| Compound | Symmetry | System | Functional | Remark | Result |
|---|---|---|---|---|---|
| LiCrV2O7 | C2 | - | r2SCAN+U | - | mean Cr spin moment together with the spin it induces in its surroundings 3 μB |
| orthorhombic BiAlGeO5 | No. 55 | - | r2SCAN meta-GGA | - | energy above hull (E_hull) 13 meV per atom; cohesive energy (E_coh) 5.14 eV atom⁻¹; volumetric mass density 7.19 g/cc; ΔH_f (incl. SOC) -2.080 eV atom⁻¹ |
| triclinic GaPOS3 | No. 1 | - | r2SCAN meta-GGA | signs depend on the cell's orientation | r52 Pockels coefficient -3.95 pm/V; r41 Pockels coefficient -2.93 pm/V; r63 Pockels coefficient -2.93 pm/V; r22 Pockels coefficient -2.31 pm/V; r51 Pockels coefficient -1.62 pm/V; r23 Pockels coefficient 1.46 pm/V |
| cubic CdHfF6 | No. 225 | - | PET-OMAD-S (machine-learned potential) | - | atomic volume 18.6 Å^3/atom |
| ScAl2N3 | Cmc21 | - | HSE06 hybrid DFT | - | atomic volume 11.5 Å^3/atom |
| orthorhombic LaAuOS | No. 67 | - | r2SCAN meta-GGA | - | hole effective mass along [100] 0.22 mₑ; effective hole mass parallel to b 0.34 mₑ; effective hole mass along the crystallographic c axis 1.9 mₑ |
| monoclinic Hf4FeCuP2 | No. 6 | - | r2SCAN meta-GGA | - | 11 component of the elastic stiffness tensor in Voigt notation 305 GPa; 12 component of the elastic stiffness tensor in Voigt notation 101 GPa; 13 component of the elastic stiffness tensor in Voigt notation 87.4 GPa; 22 component of the elastic stiffness tensor in Voigt notation 261 GPa; 23 component of the elastic stiffness tensor in Voigt notation 126 GPa; 33 component of the elastic stiffness tensor in Voigt notation 235 GPa |
| PdF3 | P321 | - | r2SCAN meta-GGA | - | first moment of the normalized palladium partial phonon density of states 215 cm-1; first moment of the normalized fluorine partial phonon density of states 268 cm-1 |
| monoclinic MnVSe4 | No. 12 | - | r2SCAN+rVV10 | - | nearest-neighbour bond length d(Mn–Se) 2.47 angstrom; nearest-neighbour bond length d(V–Se) 2.49 angstrom |
| AgCu3 | P4/nmm | (101) surface, 8.0 Å film | MACE-MPA-0 (machine-learned potential) | - | E_surf 1.19 J/m² |
| Rb4CoBr6 | Cc | - | r2SCAN+U+rVV10 | - | energy above hull (E_hull) 54 meV per atom; volumetric mass density 3.60 g/cc |
| La2MnFeO6 | C2/m | - | r2SCAN+U | - | CBM effective mass 2.00 mₑ |
| Pm-3m CoAl(100) on Fm-3m BaO(100), fit 2 | - | - | r2SCAN+rVV10 with HSE06 band edges | this method failed a lab check: a barrier's change between two metals on one substrate | n-type SBH 0.443 eV; p-type SBH 2.78 eV |
| monoclinic YTa(PO4)2(SO4) | No. 9 | - | r2SCAN meta-GGA | - | electron occupation of the 4d subshell per yttrium atom 1.1; centre of gravity of the occupied Y 4d states with respect to the top of the valence band -3.84 eV; electron occupation of the 5d subshell per tantalum atom 2.4; centre of gravity of the occupied Ta 5d states with respect to the top of the valence band -5.11 eV; electron occupation of the 3p subshell per phosphorus atom 1.0; centre of gravity of the occupied P 3p states with respect to the top of the valence band -5.10 eV |
| cubic Sc6Ga2C | No. 225 | - | BLYP | doubtful: it includes the strain energy of another functional's geometry | E_form -0.56 eV atom⁻¹ |
| BeSb2 | P21/c | at 5 GPa | HSE06 hybrid DFT | - | calculated direct gap E_g,dir 1.090 eV; harmonic average of the effective mass of holes over crystal directions 0.245 mₑ |
| TiMo2 | P4/nmm | - | DFT (PBEsol) | - | in-plane ρ_0 × λ (⊥ c) 6.405 10⁻¹⁶ Ω m²; product of resistivity and electron mean free path along the c direction 13.45 10⁻¹⁶ Ω m²; polycrystalline Poisson's ratio ν (Hill average) 0.310; longitudinal sound velocity v_l (polycrystalline) 6.118 km/s; polycrystalline transverse sound velocity 3.208 km/s; θ_D from the mean sound velocity 427.9 K |
| tetragonal Ga3PAs2 | No. 119 | - | DFT (PBEsol) | doubtful | average high-frequency dielectric constant 13.19; mean long-wavelength refractive index 3.632 |
| tetragonal NiLi3 | No. 123 | in the NiAu3 lattice | WC | - | calculated electronic band gap 0.00 eV |
| Ta4Nb5Pd | P4/mmm | - | r2SCAN meta-GGA | - | rigidity modulus 46.6 GPa; modulus of elasticity in tension 129 GPa; Poisson's ratio ν 0.39; volumetric mass density 12.1 g/cc; modulus of hydrostatic compression 190 GPa; elastic anisotropy index Aᵁ 0.09 |
| hexagonal Ca2InBi2 | No. 194 | - | r2SCAN+rVV10 | - | colour parameter L* 74; CIELAB a* (+ red, − green) 2; yellowness (b*) 4; chroma C* 5 |
| monoclinic NiV3(PO4)4 | No. 6 | - | HSE06 hybrid DFT | - | largest magnitude of the magnetisation integrated over one Ni-centred atomic sphere 1.71 μB; largest magnitude of the magnetisation integrated over one V-centred atomic sphere 1.53 μB |
| SrMgIr2Si | P4/nmm | - | r2SCAN meta-GGA | - | Drude plasma frequency in the a direction 2.6 eV; Drude plasma energy ħω_p in the c direction 4.8 eV |
| orthorhombic MoB | - | - | HSE06 hybrid DFT | without LO-TO splitting | maximum zone-center phonon frequency (no LO-TO splitting) 695 cm-1 |
| amorphous Zr0.73Hf0.27O1.31N0.46 | - | - | r2SCAN+rVV10 | a learned potential made the glass | gravimetric density 6.688 g/cc; modulus of elasticity in tension 144.367 GPa; mean coordination of the cations 6.188; mean bond length 2.144 angstrom; energy of formation ΔE_f -3.101 eV atom⁻¹ |
| rhombohedral Sn5S2Se2Te | No. 160 | (10-10) in-plane biaxial strain of +0.8% | GW (G0W0@r2SCAN) | doubtful | calculated electronic band gap 0.18 eV |
| WAs2 | C2/m | - | r2SCAN meta-GGA | - | ρ × λ (worst axis) 39.3 ×10⁻¹⁶ Ω m² |
| tetragonal YScO2S | No. 99 | - | r2SCAN meta-GGA | - | mean longitudinal optical phonon energy 59 meV |
| rhombohedral Cu4Ti7S16 | No. 160 | (10-11) face, terminated by S (out of 3 S), with Cu beneath | r2SCAN meta-GGA | - | E_vac − E_F 5.78 eV |
| orthorhombic CaLaIrGa | No. 38 | - | r2SCAN meta-GGA | - | average QTAIM charge of Ca 1.33 e; average QTAIM charge of La 1.31 e; average QTAIM charge of Ir -1.87 e; average QTAIM charge of Ga -0.77 e |
| tetragonal LaSc2Al3 | No. 123 | - | r2SCAN meta-GGA | - | interband ε_2 at 0.5 eV 18; interband ε_2 at 0.75 eV 39; interband ε_2 at 1 eV 37; interband ε_2 at 1.25 eV 40; interband ε_2 at 1.5 eV 37; interband ε_2 at 2 eV 25 |
| Cu2S | P43212 | electrons | HSE06 + SOC | - | largest ratio of power factor to scattering time at 300 K 8.0 ×10¹⁰ W/(m K² s); largest ratio of power factor to scattering time at 600 K 27 ×10¹⁰ W/(m K² s); largest ratio of power factor to scattering time at 900 K 52 ×10¹⁰ W/(m K² s) |